[r²SCAN+rVV10] triclinic Na4P4O12·4H2O: unit cell volume (Z = 1) = 355.5 Å³, volume per atom = 11.11 Å³
[PBEsol] trigonal Mo2ZrCN2 (P3m1): unit cell volume (6 atoms) = 63.88 Å³, volume per atom = 10.65 Å³
[PBEsol] orthorhombic ordered Ba0.25Sr0.75Se0.25Te0.75 (Amm2): unit cell volume (16 atoms) = 575.1 Å³
[PBEsol] Cu5InSb (P4/mmm): unit cell volume = 106.2 Å³, number of formula units Z = 1
[PET-MAD-S 1.6 (machine-learned potential)] monoclinic Al3GaNPAs2 (Cm): unit cell volume (16 atoms) = 296.0 Å³
[r²SCAN] cubic molybdenum(VI) oxide (MoO3) (Pm-3m): unit cell volume (4 atoms) = 54.39 Å³
[PET-OMat-S (machine-learned potential)] tetragonal strontium aluminum gallium oxide (Sr6AlGaO2) (I4/mmm): unit cell volume = 552.8 Å³, number of formula units Z = 2
[r²SCAN+rVV10] olivine-type Ca2GeS4: unit cell volume = 700.0 Å³, number of formula units Z = 4
[PET-MAD-S 1.6 (machine-learned potential)] tetragonal intermetallic Y6InAgZn4 (I4/mmm): unit cell volume = 564.4 Å³, number of atoms in the cell = 24, volume per atom = 23.52 Å³
[r²SCAN+rVV10] monoclinic LaPaN2Se (Cm): unit cell volume = 194.1 Å³, number of formula units Z = 2
[PET-OMAD-S (machine-learned potential)] trigonal indium aluminum arsenide (In3AlAs4) (P3m1): unit cell volume = 214.9 Å³, number of formula units Z = 1, volume per atom = 26.86 Å³
[MACE-MPA-0+D3(BJ) (machine-learned potential)] tetragonal Ba3GeSe5 (I4/mcm): unit cell volume (36 atoms) = 1092 Å³, volume per atom = 30.33 Å³
[r²SCANh] B2 strontium oxide: unit cell volume (Z = 1) = 29.68 Å³
[HSE06] L12 CoPt3: unit cell volume = 58.49 Å³, number of atoms in the cell = 4
[PET-OMAD-S (machine-learned potential)] orthorhombic ordered Sr0.75Ca0.25AuSb (Fmm2): unit cell volume (48 atoms) = 1298 Å³
[PBEsol] rhombohedral In5N4P (R3m): unit cell volume (hexagonal axes, 30 atoms) = 515.1 Å³